## Ba2YMoO6 [I4/mmm]
r2SCAN+U shifted to the HSE06 gap results
calculated optical absorption onset relative to Eg: 1.67 eV
direct-transition absorption onset at α = 10 × 10⁴ cm⁻¹: 3.17 eV
direct absorption coefficient at 589 nm: 0.070 per μm
theoretical maximum power conversion efficiency of a 0.5 μm thick solar cell from direct absorption: 4.2 %

## CsCuS [Cmcm]
r2SCAN+rVV10 shifted to the HSE06 gap results
calculated optical absorption onset relative to Eg: 0.00 eV
direct-transition absorption onset at α = 10 × 10⁴ cm⁻¹: 2.93 eV
direct absorption coefficient at 589 nm: 0.00 per μm
theoretical maximum power conversion efficiency of a 0.5 μm thick solar cell from direct absorption: 10.0 %

## BaAgBiTe3 [P21/m]
r2SCAN+rVV10 shifted to the HSE06 gap results
calculated optical absorption onset relative to Eg: 0.61 eV
direct-transition absorption onset at α = 10 × 10⁴ cm⁻¹: 2.29 eV
direct absorption coefficient at 589 nm: 3.6 per μm
theoretical maximum power conversion efficiency of a 0.5 μm thick solar cell from direct absorption: 18.1 %

## Ge₂Nb₂O₇ [P2₁]
r2SCAN shifted to the HSE06 gap results
calculated optical absorption onset relative to Eg: 0.36 eV
direct-transition absorption onset at α = 10 × 10⁴ cm⁻¹: 3.42 eV
direct absorption coefficient at 589 nm: 0.00 per μm
theoretical maximum power conversion efficiency of a 0.5 μm thick solar cell from direct absorption: 4.0 %

## Rb₂WI₆ [I4/m]
r2SCAN+U+rVV10 shifted to the HSE06 gap results
calculated optical absorption onset relative to Eg: 0.00 eV
direct-transition absorption onset at α = 10 × 10⁴ cm⁻¹: 1.18 eV
direct absorption coefficient at 589 nm: 1.1 per μm
theoretical maximum power conversion efficiency of a 0.5 μm thick solar cell from direct absorption: 29.6 %

## Sr₂LaAgSe₄ [P2/m]
r2SCAN+rVV10 shifted to the HSE06 gap results
calculated optical absorption onset relative to Eg: 1.16 eV
direct-transition absorption onset at α = 10 × 10⁴ cm⁻¹: 3.29 eV
direct absorption coefficient at 589 nm: 0.00 per μm
theoretical maximum power conversion efficiency of a 0.5 μm thick solar cell from direct absorption: 4.5 %

## PbIBr [Pnma]
r2SCAN shifted to the HSE06 gap with spin–orbit coupling results
calculated optical absorption onset relative to Eg: 0.16 eV
direct-transition absorption onset at α = 10 × 10⁴ cm⁻¹: 2.83 eV
direct absorption coefficient at 589 nm: 0.00 per μm
theoretical maximum power conversion efficiency of a 0.5 μm thick solar cell from direct absorption: 8.9 %

## BaCo(PO₄)₂ [C2/m]
r2SCAN+U shifted to the HSE06 gap results
calculated optical absorption onset relative to Eg: 0.33 eV
direct-transition absorption onset at α = 10 × 10⁴ cm⁻¹: 2.53 eV
direct absorption coefficient at 589 nm: 0.00 per μm
theoretical maximum power conversion efficiency of a 0.5 μm thick solar cell from direct absorption: 12.2 %

## BiInSeS₂ [P2₁/m]
r2SCAN+rVV10 shifted to the HSE06 gap results
calculated optical absorption onset relative to Eg: 0.35 eV
direct-transition absorption onset at α = 10 × 10⁴ cm⁻¹: 2.48 eV
direct absorption coefficient at 589 nm: 0.77 per μm
theoretical maximum power conversion efficiency of a 0.5 μm thick solar cell from direct absorption: 17.8 %

## BaCdP [C2/m]
r2SCAN+rVV10 shifted to the HSE06 gap results
calculated optical absorption onset relative to Eg: 0.29 eV
direct-transition absorption onset at α = 10 × 10⁴ cm⁻¹: 2.10 eV
direct absorption coefficient at 589 nm: 10 per μm
theoretical maximum power conversion efficiency of a 0.5 μm thick solar cell from direct absorption: 20.6 %

## CdWF6 [C2/m]
r2SCAN+U+rVV10 shifted to the HSE06 gap results
calculated optical absorption onset relative to Eg: 0.48 eV
direct-transition absorption onset at α = 10 × 10⁴ cm⁻¹: 6.33 eV
direct absorption coefficient at 589 nm: 0.00 per μm
theoretical maximum power conversion efficiency of a 0.5 μm thick solar cell from direct absorption: 4.6 %

## K4BaV2S8 [Ibam]
r2SCAN+rVV10 shifted to the HSE06 gap results
calculated optical absorption onset relative to Eg: 0.07 eV
direct-transition absorption onset at α = 10 × 10⁴ cm⁻¹: 2.77 eV
direct absorption coefficient at 589 nm: 0.00 per μm
theoretical maximum power conversion efficiency of a 0.5 μm thick solar cell from direct absorption: 10.8 %

## Ag₂CuMgCl₆ [P1]
r2SCAN shifted to the HSE06 gap results
calculated optical absorption onset relative to Eg: 0.05 eV
direct-transition absorption onset at α = 10 × 10⁴ cm⁻¹: 2.00 eV
direct absorption coefficient at 589 nm: 28 per μm
theoretical maximum power conversion efficiency of a 0.5 μm thick solar cell from direct absorption: 22.3 %

## Ca₂W₃O₈ [Cm]
r2SCAN+U shifted to the HSE06 gap results
calculated optical absorption onset relative to Eg: 0.33 eV
direct-transition absorption onset at α = 10 × 10⁴ cm⁻¹: 2.44 eV
direct absorption coefficient at 589 nm: 0.00 per μm
theoretical maximum power conversion efficiency of a 0.5 μm thick solar cell from direct absorption: 13.0 %

## LiPdF₅ [C2/c]
r2SCAN shifted to the HSE06 gap results
calculated optical absorption onset relative to Eg: 0.27 eV
direct-transition absorption onset at α = 10 × 10⁴ cm⁻¹: 3.27 eV
direct absorption coefficient at 589 nm: 0.00 per μm
theoretical maximum power conversion efficiency of a 0.5 μm thick solar cell from direct absorption: 7.3 %

## Y₂I₂Cl [C2/m]
r2SCAN+rVV10 shifted to the HSE06 gap results
calculated optical absorption onset relative to Eg: 0.22 eV
direct-transition absorption onset at α = 10 × 10⁴ cm⁻¹: 1.29 eV
direct absorption coefficient at 589 nm: 34 per μm
theoretical maximum power conversion efficiency of a 0.5 μm thick solar cell from direct absorption: 25.6 %

## Cs2Rb2OCl2 [I4/mmm]
r2SCAN+rVV10 shifted to the HSE06 gap results
calculated optical absorption onset relative to Eg: 1.05 eV
direct-transition absorption onset at α = 10 × 10⁴ cm⁻¹: 5.35 eV
direct absorption coefficient at 589 nm: 0.097 per μm
theoretical maximum power conversion efficiency of a 0.5 μm thick solar cell from direct absorption: 7.8 %

## Rb₃TlTh₂S₆ [C2/m]
r2SCAN+rVV10 shifted to the HSE06 gap results
calculated optical absorption onset relative to Eg: 0.75 eV
direct-transition absorption onset at α = 10 × 10⁴ cm⁻¹: 3.16 eV
direct absorption coefficient at 589 nm: 0.00 per μm
theoretical maximum power conversion efficiency of a 0.5 μm thick solar cell from direct absorption: 5.0 %

## CuFeRhS₄ [P4₁22]
r2SCAN shifted to the HSE06 gap results
calculated optical absorption onset relative to Eg: 0.36 eV
direct-transition absorption onset at α = 10 × 10⁴ cm⁻¹: 0.71 eV
direct absorption coefficient at 589 nm: 33 per μm
theoretical maximum power conversion efficiency of a 0.5 μm thick solar cell from direct absorption: 1.1 %

## NaNpI₆ [R3̄]
r2SCAN+rVV10 shifted to the HSE06 gap results
calculated optical absorption onset relative to Eg: 0.08 eV

## VHTe₂ [R3m]
r2SCAN+rVV10 shifted to the HSE06 gap results
calculated optical absorption onset relative to Eg: 0.48 eV
direct-transition absorption onset at α = 10 × 10⁴ cm⁻¹: 1.78 eV
direct absorption coefficient at 589 nm: 49 per μm
theoretical maximum power conversion efficiency of a 0.5 μm thick solar cell from direct absorption: 18.7 %

## MnTi₃Sb₂(PO₄)₆ [P1]
r2SCAN+U shifted to the HSE06 gap results
calculated optical absorption onset relative to Eg: 0.00 eV
direct-transition absorption onset at α = 10 × 10⁴ cm⁻¹: 1.52 eV
direct absorption coefficient at 589 nm: 0.00 per μm
theoretical maximum power conversion efficiency of a 0.5 μm thick solar cell from direct absorption: 15.5 %

## MgMn2S4 [P2/m]
r2SCAN shifted to the HSE06 gap results
calculated optical absorption onset relative to Eg: 0.33 eV
direct-transition absorption onset at α = 10 × 10⁴ cm⁻¹: 1.65 eV
direct absorption coefficient at 589 nm: 34 per μm
theoretical maximum power conversion efficiency of a 0.5 μm thick solar cell from direct absorption: 23.1 %

## Sn₂GeS₄ [P2₁/m]
r2SCAN+rVV10 shifted to the HSE06 gap results
calculated optical absorption onset relative to Eg: 0.63 eV
direct-transition absorption onset at α = 10 × 10⁴ cm⁻¹: 2.75 eV
direct absorption coefficient at 589 nm: 0.00 per μm
theoretical maximum power conversion efficiency of a 0.5 μm thick solar cell from direct absorption: 11.2 %